DFT results

KCuMoCl6 in C2/c, no. 15 was studied in r²SCAN+U+rVV10, where its K 3p PDOS per atom integrated over occupied states equals 6.0, its band center ε_3p − E_VBM of occupied K states equals -12.13 eV, its Cu 3d PDOS per atom integrated over occupied states equals 9.4, its band center ε_3d − E_VBM of occupied Cu states equals -2.24 eV, its Mo 4d PDOS per atom integrated over occupied states equals 4.5 and its band center ε_4d − E_VBM of occupied Mo states equals -2.70 eV.